Computed values

Compound & Space group & Functional & Remark & Result \\
\hline
AuGaGeTe₄ & C2 & PET-MAD-S 1.6 (machine-learned potential) & - & cell volume V (14 atoms) 436.2 Å³; volume per atom 31.15 Å³ \\
Cu3Au-type Ag₃In & - & PBE & - & unit cell volume (4 atoms) 75.74 Å³; volume per atom 18.93 Å³ \\
Pd₃Li & Pm3̄m & PET-OMAD-S (machine-learned potential) & - & unit cell volume (4 atoms) 55.47 Å³ \\
Fe₆H & C2/m & r2SCAN & - & cell volume V (Z = 4) 291.2 Å³; volume per atom 10.40 Å³ \\
SiGe & P-6m2 & PBEsol & - & volume of the conventional unit cell 170.5 Å³; number of formula units Z 4 \\
wurtzite aluminum nitride & - & PET-OMAD-S+D3(BJ) (machine-learned potential) & - & cell volume V (Z = 2) 41.11 Å³; volume per atom 10.28 Å³ \\
GaAlN₂ & P3m1 & LDA & - & volume of the unit cell 42.40 Å³; number of atoms in the cell 4; volume per atom 10.60 Å³ \\
Ba₂Pt₆AlP & R3̄m & PBEsol & - & cell volume (hexagonal axes) 619.6 Å³; number of formula units Z 3 \\
Sc₅Pt₄Sn & P4/mmm & PBEsol & - & unit cell volume (10 atoms) 182.9 Å³ \\
Li₂Ge₂Te₃ & Cm & r2SCANh & - & cell volume V (Z = 2) 366.1 Å³ \\
NbRh₂Al₃ & P4/mmm & PBEsol & - & unit cell volume 85.22 Å³; number of atoms in the cell 6 \\
FeIr₇ & Fm3̄m & r2SCAN & not the ground state; doubtful & cell volume (Z = 4) 452.6 Å³; volume per atom 14.14 Å³ \\
Ir₃Co₄Pt & P4mm & MACE-MPA-0 (machine-learned potential) & - & cell volume (Z = 1) 104.0 Å³; volume per atom 13.00 Å³ \\
In₂Al₃P₅ & I4̄m2 & HSE06 & - & cell volume V 449.1 Å³; number of formula units Z 2 \\
NiNbO₄ & P2/c & r2SCAN & - & conventional cell volume (Z = 2) 123.3 Å³ \\
Ni₃Fe₄ & C2/m & PET-OMat-S (machine-learned potential) & - & unit cell volume (Z = 2) 161.6 Å³ \\